Ga2MgSiP4 (space group Pmn21, No. 31) / r2SCAN meta-GGA / unit cell volume: 330.1 Å³ / number of atoms in the cell: 16